Calculated properties

* Hg2ZrScB3 (P-3m1): r2SCAN unit cell volume (Z = 2) 203.6 Å³, volume per atom 14.54 Å³
* TiSi4C5 (R3m): r2SCAN unit cell volume (hexagonal axes, 30 atoms) 326.3 Å³
* MnSbF8 (C2): HSE06 unit cell volume (20 atoms) 286.4 Å³
* AuSbO3 (C2/m): r2SCAN unit cell volume 309.6 Å³, number of atoms in the cell 20, volume per atom 15.48 Å³
* OsNiW (Ama2): r2SCAN unit cell volume (Z = 4) 162.0 Å³
* Na2NiFeO4 (P-1): r2SCAN+U unit cell volume (Z = 1) 81.84 Å³, volume per atom 10.23 Å³
* Hg2La (P6/mmm): CHGNet 0.3.0 (machine-learned potential) unit cell volume (Z = 1) 81.92 Å³
* Mg2CdPb (F-43m): PBEsol unit cell volume 382.2 Å³, number of formula units Z 4, volume per atom 23.89 Å³
* SnBeGe2As4 (I-42m): optPBE-vdW unit cell volume (Z = 2) 398.1 Å³
* BiLa4SbAsTe (P-1): r2SCAN unit cell volume 542.7 Å³, number of formula units Z 2
* YAsTe (Pnma): MS-PBEl unit cell volume (12 atoms) 304.7 Å³
* SnTa2Te4 (Imm2): r2SCAN unit cell volume 404.1 Å³, number of atoms in the cell 14, volume per atom 28.86 Å³
* CdMgSeS (Pna21): r2SCAN unit cell volume 411.2 Å³, number of formula units Z 4, volume per atom 25.70 Å³
* CaNa6I8 (Fm-3m): r2SCAN+rVV10 unit cell volume 2081 Å³, number of formula units Z 4
* K2NiF4-type calcium orthosilicate (I4/mmm): r2SCAN unit cell volume (14 atoms) 148.0 Å³, volume per atom 10.57 Å³
* lithium calcium borate (LiCaBO3) (P-1): r2SCAN unit cell volume 132.8 Å³, number of formula units Z 2